Simulation summary

DFT-PBEsol gives monoclinic Ba4GeBr4 [C2/m] a cell volume of 756.9 Å³, a number of formula units Z of 2 and a volume per atom of 42.05 Å³.
PET-OMat-S (machine-learned potential) gives Ti4Pt [R-3m] a cell volume (hexagonal axes) of 243.5 Å³ and a number of formula units Z of 3.
AM05 predicts that hexagonal Ti2Se [P6_3/mmc] has a cell volume (Z = 2) of 101.3 Å³.
DFT (r2SCAN) gives triclinic BiZn2VO6 [P-1] a cell volume (20 atoms) of 259.8 Å³ and a volume per atom of 12.99 Å³.
DFT (r2SCAN) predicts that tetragonal RaWO4 [I4_1/a] has a cell volume (Z = 4) of 431.5 Å³.
DFT (r2SCAN) gives monoclinic In5N2AsSb2 [Cm] a cell volume (Z = 2) of 490.8 Å³.
DFT (r2SCAN) predicts that orthorhombic CdAsP [Pna2_1] has a cell volume of 303.5 Å³ and a number of formula units Z of 4.
DFT-PBE predicts that SrPd2As2 [I4/mmm] has a cell volume (10 atoms) of 205.1 Å³.